First-principles data

When Be2BrCl3 (space group P21) is calculated with DFT-HSE06, the total magnetic moment per formula unit is 0.00 Bohr magnetons.